Simulation summary

1. K6OTe2 (space group Fm-3m): SevenNet-l3i5 (machine-learned potential) B0 14 GPa